Q: What does r²SCAN+rVV10 give for Ba2Ir in P6_3/mmc, #194?
A: The barrier to sliding is 0.43 meV/Å² and the barrier to sliding, at the harder gap if there are two is 0.43 meV/Å².

Q: What does optB86b-vdW give for 3R-NbS2 in R3m?
A: The barrier to sliding is 1.37 meV/Å² and the barrier to sliding, at the harder gap if there are two is 1.37 meV/Å².

Task: estimate the r²SCAN+D4 result for Ge2AsTe3I in R-3m, #166.
Answer: barrier to sliding 0.93 meV/Å² and barrier to sliding, at the harder gap if there are two 1.87 meV/Å²